When the neutral Nb vacancy in Li2TaNbO6 in R3, no. 146 (Nb-rich regime) is calculated with DFT-r2SCAN, the unrelaxed formation energy is 19.77 eV and the change of net moment is 1 μB.
We ran DFT-r2SCAN on a neutral Na vacancy in KNaGdTaO5 in P4/nmm (Na-rich) and found that its unrelaxed formation energy is 4.60 eV and its change of net moment is -1 μB.
When the neutral O vacancy in SrCuO2 in Cmcm, no. 63 (4c site (0, 0.56, 0.25), under O-rich conditions) is calculated with DFT-r2SCAN, the unrelaxed formation energy is 3.20 eV and the change of net moment is 0.0 μB.
We ran DFT-r2SCAN on the neutral B vacancy in NbCo2B in P21/c, no. 14 (B-rich regime) and found that its unrelaxed formation energy is 2.48 eV and its change of net moment is 0.2 μB.
When the neutral Al vacancy in Sr6BiAl(BO3)6 in R-3, no. 148 (Al-rich regime) is calculated with DFT-r2SCAN, the unrelaxed formation energy is 14.47 eV and the change of net moment is 1 μB.
We ran DFT-r2SCAN on the neutral P vacancy in SrPdP in P63/mmc, no. 194 (P-rich regime) and found that its unrelaxed formation energy is 2.83 eV and its change of net moment is 0.0 μB.
When the neutral Cr vacancy in Ba2Cr3As2O2 in I4/mmm, no. 139 (2a site (0, 0, 0), Cr-rich conditions) is calculated with DFT-r2SCAN, the unrelaxed formation energy is 3.88 eV and the change of net moment is 5 μB.
We ran DFT-r2SCAN on the neutral Ba vacancy in Ba2SrCu3F14 in C2/c, no. 15 (Ba-rich regime) and found that its unrelaxed formation energy is 12.91 eV and its change of net moment is 0.1 μB.
We ran DFT-r2SCAN on a neutral Si vacancy in Ni3AuSi6 in R-3m (site 6c at 0 0 0.21, Si-rich) and found that its unrelaxed formation energy is 1.32 eV and its change of net moment is 0.0 μB.
When the neutral Nb vacancy in beta-diniobium carbide (Nb-rich regime) is calculated with DFT-r2SCAN, the unrelaxed formation energy is 5.21 eV and the change of net moment is 0.0 μB.
We ran DFT-r2SCAN on a neutral Cu vacancy in Cu3WO6 in Pa-3 (Cu-rich) and found that its unrelaxed formation energy is 3.77 eV and its change of net moment is 1 μB.
We ran r2SCAN+U on a neutral P vacancy in FePO4 in Cmcm (P-rich) and found that its unrelaxed formation energy is 15.96 eV and its change of net moment is 1 μB.
When a neutral F vacancy in CaCuSeF in P4/nmm (F-rich) is calculated with DFT-r2SCAN, the unrelaxed formation energy is 6.80 eV and the change of net moment is 1 μB.
We ran DFT-r2SCAN on the neutral Nb vacancy in cubic Laves phase NbCr2 (Nb-rich regime) and found that its unrelaxed formation energy is 4.51 eV.
When a neutral Fe vacancy in MnFe4B2P in I4/mcm (Fe-rich) is calculated with DFT-r2SCAN, the unrelaxed formation energy is 1.57 eV and the change of net moment is -3.4 μB.
When the neutral Mn vacancy in Rb2MnS2 in Ibam, no. 72 (Mn-rich regime) is calculated with r2SCAN+rVV10, the unrelaxed formation energy is 4.28 eV and the change of net moment is 3 μB.